{"formula": "B2 AlIr", "sg": "Pm-3m", "xc": "SCAN", "cell volume V [Å³]": 25.98, "number of formula units Z": 1, "volume per atom [Å³]": 12.99}
{"formula": "orthorhombic Ca3In2Al", "sg": "Cmmm", "xc": "r²SCAN", "cell volume V (Z = 2) [Å³]": 328.7}
{"formula": "B2 TiOs", "sg": "Pm-3m", "xc": "r2SCAN0", "cell volume V (Z = 1) [Å³]": 28.88}
{"formula": "orthorhombic BiAsS2I2", "sg": "Pmc21", "xc": "PET-OMat-S+D3(BJ) (machine-learned potential)", "cell volume V [Å³]": 341.6, "number of atoms in the cell": 12, "volume per atom [Å³]": 28.47}
{"formula": "LuSeF", "sg": "Cmcm", "xc": "PET-MAD-S 1.6 (machine-learned potential)", "cell volume V [Å³]": 245.2, "number of atoms in the cell": 12}
{"formula": "tetragonal Zr2Nb2Rh", "sg": "I4/mmm", "xc": "r²SCAN", "cell volume V [Å³]": 186.8, "number of formula units Z": 2}
{"formula": "Sn3Zr2SSe9", "sg": "P3m1", "xc": "HSE06+D3", "cell volume V (15 atoms) [Å³]": 389.9}
{"formula": "tetragonal Ba7Mg", "sg": "P4/mmm", "xc": "r²SCAN", "cell volume V (8 atoms) [Å³]": 491.4}